Computed values

According to r2SCAN-L, Mg2CoCu3 (space group R-3m) has a unit cell volume (hexagonal axes, Z = 3) of 248.6 Å³ and a volume per atom of 13.81 Å³. At the PET-OMAD-S (machine-learned potential) level, CaZn2AlSi (space group I-4m2) shows a cell volume of 178.7 Å³ and a number of formula units Z of 2. At the DFT (PBEsol) level, ordered Ga₀.₂₅In₀.₇₅As (space group Pmm2) shows a cell volume (8 atoms) of 214.0 Å³. At the optB88-vdW level, BaAl4Se7 (space group Pc) shows a unit-cell volume (24 atoms) of 640.1 Å³. According to r2SCAN meta-GGA, ordered Ba₀.₅Sr₀.₅Ge₂ (space group Immm) has a volume of the unit cell of 325.7 Å³ and a number of atoms in the cell of 12. According to r2SCAN+rVV10, BiLiYb (space group Pnma) has a conventional cell volume of 296.5 Å³, a number of atoms in the cell of 12 and a volume per atom of 24.71 Å³. According to DFT (PBEsol), F₅Hg₅LiO₃ (space group R3m) has a unit-cell volume (hexagonal axes) of 669.2 Å³ and a number of atoms in the cell of 42. At the MACE-MPA-0 (machine-learned potential) level, AlGaMnNi₅ (space group Fmm2) shows a volume of the unit cell (32 atoms) of 379.5 Å³. At the rev-vdW-DF2 level, Na3BiS4 (space group I-42m) shows a unit-cell volume of 486.4 Å³ and a number of atoms in the cell of 16. According to r2SCAN meta-GGA, CdCu₂HfSe₂Te₂ (space group Fmm2) has a conventional cell volume of 866.4 Å³ and a number of formula units Z of 4. At the r2SCAN+rVV10 level, LiTiON (space group P-3m1) shows a unit-cell volume (8 atoms) of 80.72 Å³. According to PET-OMat-S (machine-learned potential), C₂CaMgN₄ (space group R3̄m) has a conventional cell volume (hexagonal axes) of 312.0 Å³, a number of atoms in the cell of 24 and a volume per atom of 13.00 Å³.